When a-Zn<sub>0.57</sub>In<sub>0.29</sub>Ga<sub>0.14</sub>O<sub>1.215</sub> is calculated with r2SCAN+rVV10 (remark: a learned potential made the glass), the harmonic heat capacity (500 K) is 0.505 J/(g K) and the harmonic heat capacity (600 K) is 0.519 J/(g K).
We ran DFT (r2SCAN) on amorphous Co68Nb18Hf14 (remark: a learned potential made the glass; some cells are partly ordered) and found that its harmonic heat capacity (500 K) is 0.298 J/(g K) and its harmonic heat capacity (600 K) is 0.300 J/(g K).
We ran r2SCAN+rVV10 on a-Al<sub>2</sub>O<sub>3</sub>-MgO-B<sub>2</sub>O<sub>3</sub>-SiO<sub>2</sub> (27.2 mol% MgO, 12.8 mol% SiO<sub>2</sub> and 11.2 mol% B<sub>2</sub>O<sub>3</sub>, balance Al<sub>2</sub>O<sub>3</sub>) (remark: a learned potential made the glass) and found that its harmonic heat capacity (100 K) is 0.251 J/(g K), its harmonic heat capacity (150 K) is 0.427 J/(g K), its harmonic heat capacity (200 K) is 0.581 J/(g K), its harmonic heat capacity (250 K) is 0.707 J/(g K), its harmonic heat capacity (300 K) is 0.809 J/(g K) and its harmonic heat capacity (400 K) is 0.954 J/(g K).
When a-HfO<sub>2</sub>-Al<sub>2</sub>O<sub>3</sub>-TiO<sub>2</sub> (24.2 mol% Al<sub>2</sub>O<sub>3</sub> and 9.9 mol% TiO<sub>2</sub>, balance HfO<sub>2</sub>) is calculated with r2SCAN+rVV10 (remark: a learned potential made the glass), the harmonic heat capacity (500 K) is 0.442 J/(g K) and the harmonic heat capacity (600 K) is 0.460 J/(g K).
When a-Hf<sub>0.57</sub>Al<sub>0.43</sub>O<sub>x</sub>N<sub>y</sub> (N/(N+O) = 0.21) is calculated with r2SCAN+rVV10 (remark: a learned potential made the glass), the harmonic heat capacity (100 K) is 0.127 J/(g K), the harmonic heat capacity (150 K) is 0.196 J/(g K), the harmonic heat capacity (200 K) is 0.254 J/(g K), the harmonic heat capacity (250 K) is 0.300 J/(g K), the harmonic heat capacity (300 K) is 0.335 J/(g K) and the harmonic heat capacity (400 K) is 0.382 J/(g K).
We ran DFT (r2SCAN) on amorphous B<sub>19</sub>Fe<sub>67</sub>Nb<sub>7</sub>Ti<sub>7</sub> alloy (remark: a learned potential made the glass) and found that its harmonic heat capacity (100 K) is 0.228 J/(g K), its harmonic heat capacity (150 K) is 0.323 J/(g K), its harmonic heat capacity (200 K) is 0.379 J/(g K), its harmonic heat capacity (250 K) is 0.415 J/(g K), its harmonic heat capacity (300 K) is 0.438 J/(g K) and its harmonic heat capacity (400 K) is 0.464 J/(g K).
When a-Si<sub>0.73</sub>B<sub>0.27</sub>O<sub>x</sub>N<sub>y</sub> (N/(N+O) = 0.73) is calculated with r2SCAN+rVV10 (remark: a learned potential made the glass), the harmonic heat capacity (500 K) is 1.02 J/(g K) and the harmonic heat capacity (600 K) is 1.10 J/(g K).
When a-TiO<sub>2</sub>-La<sub>2</sub>O<sub>3</sub>-SiO<sub>2</sub> (27.6 mol% SiO<sub>2</sub> and 14.9 mol% La<sub>2</sub>O<sub>3</sub>, balance TiO<sub>2</sub>) is calculated with r2SCAN+rVV10 (remark: a learned potential made the glass), the harmonic heat capacity (100 K) is 0.213 J/(g K), the harmonic heat capacity (150 K) is 0.325 J/(g K), the harmonic heat capacity (200 K) is 0.412 J/(g K), the harmonic heat capacity (250 K) is 0.479 J/(g K), the harmonic heat capacity (300 K) is 0.531 J/(g K) and the harmonic heat capacity (400 K) is 0.600 J/(g K).
We ran r2SCAN+rVV10 on a-Al<sub>0.56</sub>Si<sub>0.26</sub>Hf<sub>0.18</sub>O<sub>x</sub>N<sub>y</sub> (N/(N+O) = 0.5) (remark: a learned potential made the glass) and found that its harmonic heat capacity (500 K) is 0.649 J/(g K) and its harmonic heat capacity (600 K) is 0.685 J/(g K).
We ran DFT (r2SCAN) on amorphous Co60P25Zr15 (remark: a learned potential made the glass) and found that its harmonic heat capacity (500 K) is 0.422 J/(g K) and its harmonic heat capacity (600 K) is 0.427 J/(g K).
We ran r2SCAN+rVV10 on a-Nb<sub>0.53</sub>Ta<sub>0.47</sub>O<sub>2.5</sub> (remark: a learned potential made the glass; the cells have voids) and found that its harmonic heat capacity (500 K) is 0.440 J/(g K) and its harmonic heat capacity (600 K) is 0.456 J/(g K).
We ran r2SCAN+rVV10 on a-C<sub>0.34</sub>Si<sub>0.29</sub>H<sub>0.19</sub>N<sub>0.18</sub> (2.584 g/cm3) (remark: a learned potential made the glass) and found that its harmonic heat capacity (500 K) is 1.14 J/(g K) and its harmonic heat capacity (600 K) is 1.24 J/(g K).
When amorphous B<sub>13</sub>Fe<sub>77</sub>Nb<sub>10</sub> alloy is calculated with DFT (r2SCAN) (remark: a learned potential made the glass), the harmonic heat capacity (500 K) is 0.440 J/(g K) and the harmonic heat capacity (600 K) is 0.446 J/(g K).
We ran DFT (r2SCAN) on amorphous Co<sub>0.5</sub>W<sub>0.5</sub> alloy (remark: a learned potential made the glass; some cells are partly ordered) and found that its harmonic heat capacity (100 K) is 0.129 J/(g K), its harmonic heat capacity (150 K) is 0.163 J/(g K), its harmonic heat capacity (200 K) is 0.179 J/(g K), its harmonic heat capacity (250 K) is 0.188 J/(g K), its harmonic heat capacity (300 K) is 0.193 J/(g K) and its harmonic heat capacity (400 K) is 0.198 J/(g K).
We ran r2SCAN+rVV10 on amorphous As32Ge32Se36 (remark: a learned potential made the glass) and found that its harmonic heat capacity (100 K) is 0.221 J/(g K), its harmonic heat capacity (150 K) is 0.269 J/(g K), its harmonic heat capacity (200 K) is 0.292 J/(g K), its harmonic heat capacity (250 K) is 0.305 J/(g K), its harmonic heat capacity (300 K) is 0.312 J/(g K) and its harmonic heat capacity (400 K) is 0.319 J/(g K).
We ran r2SCAN+rVV10 on a-Hf<sub>0.8</sub>La<sub>0.2</sub>O<sub>1.9</sub> (remark: a learned potential made the glass) and found that its harmonic heat capacity (500 K) is 0.325 J/(g K) and its harmonic heat capacity (600 K) is 0.335 J/(g K).
When amorphous B<sub>16</sub>Co<sub>70</sub>W<sub>14</sub> alloy is calculated with DFT (r2SCAN) (remark: a learned potential made the glass), the harmonic heat capacity (100 K) is 0.175 J/(g K), the harmonic heat capacity (150 K) is 0.241 J/(g K), the harmonic heat capacity (200 K) is 0.280 J/(g K), the harmonic heat capacity (250 K) is 0.303 J/(g K), the harmonic heat capacity (300 K) is 0.318 J/(g K) and the harmonic heat capacity (400 K) is 0.336 J/(g K).
We ran r2SCAN+rVV10 on a-ZnO-Al<sub>2</sub>O<sub>3</sub>-SiO<sub>2</sub>-SnO<sub>2</sub> (19.8 mol% SiO<sub>2</sub>, 9.9 mol% Al<sub>2</sub>O<sub>3</sub> and 7.7 mol% SnO<sub>2</sub>, balance ZnO) (remark: a learned potential made the glass) and found that its harmonic heat capacity (500 K) is 0.659 J/(g K) and its harmonic heat capacity (600 K) is 0.686 J/(g K).
When amorphous Sb60As5Se35 is calculated with r2SCAN+rVV10 (remark: a learned potential made the glass), the harmonic heat capacity (100 K) is 0.190 J/(g K), the harmonic heat capacity (150 K) is 0.214 J/(g K), the harmonic heat capacity (200 K) is 0.224 J/(g K), the harmonic heat capacity (250 K) is 0.229 J/(g K), the harmonic heat capacity (300 K) is 0.232 J/(g K) and the harmonic heat capacity (400 K) is 0.235 J/(g K).
We ran r2SCAN+rVV10 on a-Si<sub>0.66</sub>Zr<sub>0.22</sub>Al<sub>0.12</sub>O<sub>x</sub>N<sub>y</sub> (N/(N+O) = 0.66) (remark: a learned potential made the glass) and found that its harmonic heat capacity (500 K) is 0.777 J/(g K) and its harmonic heat capacity (600 K) is 0.826 J/(g K).
When amorphous In38Ga33Zn29 oxide is calculated with r2SCAN+rVV10 (remark: a learned potential made the glass), the harmonic heat capacity (100 K) is 0.194 J/(g K), the harmonic heat capacity (150 K) is 0.280 J/(g K), the harmonic heat capacity (200 K) is 0.345 J/(g K), the harmonic heat capacity (250 K) is 0.393 J/(g K), the harmonic heat capacity (300 K) is 0.428 J/(g K) and the harmonic heat capacity (400 K) is 0.472 J/(g K).
We ran r2SCAN+rVV10 on a-Al<sub>2</sub>O<sub>3</sub>-MgO-SiO<sub>2</sub> (42.9 mol% Al<sub>2</sub>O<sub>3</sub> and 10 mol% SiO<sub>2</sub>, balance MgO) (remark: a learned potential made the glass) and found that its harmonic heat capacity (500 K) is 1.03 J/(g K) and its harmonic heat capacity (600 K) is 1.09 J/(g K).
When a-Ge<sub>11</sub>Sb<sub>10</sub>Te<sub>79</sub> is calculated with r2SCAN+rVV10 (remark: a learned potential made the glass), the harmonic heat capacity (100 K) is 0.172 J/(g K), the harmonic heat capacity (150 K) is 0.189 J/(g K), the harmonic heat capacity (200 K) is 0.196 J/(g K), the harmonic heat capacity (250 K) is 0.199 J/(g K), the harmonic heat capacity (300 K) is 0.201 J/(g K) and the harmonic heat capacity (400 K) is 0.204 J/(g K).
We ran r2SCAN+rVV10 on a-Hf<sub>0.87</sub>Zr<sub>0.13</sub>O<sub>x</sub>N<sub>y</sub> (N/(N+O) = 0.06) (remark: a learned potential made the glass) and found that its harmonic heat capacity (500 K) is 0.331 J/(g K) and its harmonic heat capacity (600 K) is 0.342 J/(g K).